AgAu4Sn [F-43m]
functional: TM
cell volume V (Z = 4): 460.2 Å³

CsSr$_{4}$YAs$_{4}$ [P2$_{1}$/m]
functional: r2SCAN
cell volume V: 729.2 Å³
number of formula units Z: 2

2H-vanadium disulfide [P6$_{3}$/mmc]
functional: HSE06
conventional cell volume (6 atoms): 119.9 Å³

Ti4CuZn [P4/mmm]
functional: r2SCAN
unit cell volume (Z = 1): 93.83 Å³